- Sr4Ti3MoO12 (C2/m): r2SCAN+U nearest neighbours (Ti–O) 1.92 Å, nearest neighbours (Mo–O) 1.98 Å, nearest neighbours (Sr–O) 2.67 Å
- Al21Rh4 (Cmce): DFT (r2SCAN) nearest neighbours (Rh–Al) 2.42 Å
- C4H10AuO2PSe2 (Iba2): r2SCAN+rVV10 nearest neighbours (H–C) 1.09 Å, nearest neighbours (C–O) 1.46 Å, nearest neighbours (P–O) 1.58 Å, nearest neighbours (P–Se) 2.18 Å, nearest neighbours (Au–Se) 2.43 Å
- OsRb3H7 (Fmm2): DFT (r2SCAN) nearest neighbours (Os–H) 1.66 Å, nearest neighbours (Rb–H) 2.70 Å
- K4CuP2S8 (P-1): r2SCAN+rVV10 nearest neighbours (P–S) 2.02 Å, nearest neighbours (Cu–S) 2.31 Å, nearest neighbours (K–S) 3.08 Å
- Ti4RuPd (P4/mmm): DFT (r2SCAN) nearest neighbours (Ti–Ru) 2.65 Å, nearest neighbours (Ti–Pd) 2.73 Å
- Y4Co3 (R-3m): DFT (r2SCAN) nearest neighbours (Y–Co) 2.87 Å
- RuFeMg2Ge2 (Ibam): DFT (r2SCAN) nearest neighbours (Fe–Ge) 2.49 Å, nearest neighbours (Ru–Ge) 2.49 Å, nearest neighbours (Mg–Ge) 2.76 Å
- Ti2La2O5Se2 (C2/m): DFT (r2SCAN) nearest neighbours (Ti–O) 1.79 Å, nearest neighbours (La–O) 2.54 Å, nearest neighbours (La–Se) 2.98 Å
- Tb2SmK3S6 (C2/m): r2SCAN+rVV10 nearest neighbours (Tb–S) 2.77 Å, nearest neighbours (Sm–S) 2.81 Å, nearest neighbours (K–S) 3.15 Å
- C10H20Cl2N2O2Si2 (P21/c): r2SCAN+rVV10 nearest neighbours (H–C) 1.09 Å, nearest neighbours (C–O) 1.26 Å, nearest neighbours (N–C) 1.32 Å, nearest neighbours (Si–C) 1.86 Å, nearest neighbours (Si–Cl) 2.31 Å
- Ba2N2Te (C2/m): r2SCAN+rVV10 nearest neighbours (N–N) 1.24 Å, nearest neighbours (Ba–N) 2.74 Å, nearest neighbours (Ba–Te) 3.40 Å
- C12H15N5O5 (P-1): r2SCAN+rVV10 nearest neighbours (H–N) 1.01 Å, nearest neighbours (C–H) 1.08 Å, nearest neighbours (C–O) 1.22 Å, nearest neighbours (O–N) 1.24 Å, nearest neighbours (C–N) 1.35 Å
- AcCaPTe (R3m): r2SCAN+rVV10 nearest neighbours (Ac–P) 3.03 Å, nearest neighbours (Ca–P) 3.04 Å, nearest neighbours (Ca–Te) 3.20 Å
- AgHfSi2O7 (C2): DFT (r2SCAN) nearest neighbours (Si–O) 1.61 Å, nearest neighbours (Hf–O) 2.00 Å, nearest neighbours (Ag–O) 2.21 Å
- ReYbCa2O6 (P21/c): DFT (r2SCAN) nearest neighbours (Re–O) 1.94 Å, nearest neighbours (Yb–O) 2.21 Å, nearest neighbours (Ca–O) 2.34 Å
- Mg6Ga12Sn (R-3): DFT (r2SCAN) nearest neighbours (Ga–Ga) 2.53 Å, nearest neighbours (Mg–Ga) 2.81 Å, nearest neighbours (Ga–Sn) 2.98 Å
- Rh3LaSb (Cmcm): DFT (r2SCAN) nearest neighbours (Rh–Sb) 2.54 Å, nearest neighbours (Rh–Rh) 2.56 Å, nearest neighbours (La–Rh) 3.18 Å
- MnCa2GeO6 (P21/c): r2SCAN+U nearest neighbours (Ge–O) 1.89 Å, nearest neighbours (Mn–O) 1.91 Å, nearest neighbours (Ca–O) 2.32 Å
- TlNa2K3F6 (C2/m): DFT (r2SCAN) nearest neighbours (Na–F) 2.35 Å, nearest neighbours (K–F) 2.51 Å, nearest neighbours (Tl–F) 2.66 Å
- AmBi2O4At (P4/mmm): DFT (r2SCAN) nearest neighbours (Bi–O) 2.25 Å, nearest neighbours (Am–O) 2.46 Å, nearest neighbours (Bi–At) 3.72 Å
- Ga2V5Si (I4/mcm): DFT (r2SCAN) nearest neighbours (Ga–Ga) 2.43 Å, nearest neighbours (V–Ga) 2.48 Å, nearest neighbours (V–V) 2.48 Å, nearest neighbours (V–Si) 2.57 Å
- Sc3Ru3AlGe2 (P-62m): DFT (r2SCAN) nearest neighbours (Ru–Al) 2.49 Å, nearest neighbours (Ru–Ge) 2.64 Å, nearest neighbours (Sc–Ge) 2.74 Å
- beta-Pu2O3: r2SCAN+U nearest neighbours (Pu–O) 2.32 Å